First-principles data

## europium disilicide (P6/mmm, no. 191), 151Eu nuclear gamma resonance (NGR) spectrum
r2SCAN results
Eu isomer shift δ (vs. EuF$_3$): -8.3 mm/s
Eu quadrupole coupling constant: 3.76 mm/s
EFG tensor eigenvalue V$_{zz}$ for Eu: 2.99 ×10²¹ V/m²
η$_Q$(Eu): 0.16